DFT results

We ran HSE06 + spin-orbit coupling on the Si1−xSnx (x = 0.09375)/Si1−xGex (x = 0.25) heterojunction on Si0.21875Ge0.78125(110) and found that its CBO (Si0.75Ge0.25 relative to Si0.90625Sn0.09375) is 0.0505 eV, its VBO (Si0.90625Sn0.09375 relative to Si0.75Ge0.25) is 0.00735 eV, its calculated band gap Eg of Si0.90625Sn0.09375 is 0.851 eV and its calculated band gap Eg of Si0.75Ge0.25 is 0.909 eV.